Computed values

HISS gives Ag2CdGeSe2Te2 (Fmm2) a calculated bandgap of 0.73 eV.
r2SCAN predicts that Ir4RhFe (Pmmm) has a formation energy from the elements of -0.04 eV/atom.
r2SCAN gives the AgIrTi4 (101) surface (P4/mmm) (terminated by Ti over Ti and IrAg) a surface energy of 2.27 J/m2.
HSE06 predicts that C17H19ClO (P-1) has a calculated bandgap of 5.12 eV.